compound  symmetry  method  result
Ba2ZrSnO6  P4/mmm  rigid-ion Morse (force field)  unit-cell volume 144.3 Å³; number of atoms in the cell 10
Pt3NiNb8  I4mm  HISS  unit-cell volume 398.5 Å³; number of atoms in the cell 24; volume per atom 16.60 Å³